Calculated properties

At the r2SCAN+SOC level, hexagonal Hf-Pd-Ga compound Hf6PdGa2 (P-62m) shows a mean density of states in a window of roughly ±0.4 eV centred on EF of 0.805 states/eV per atom.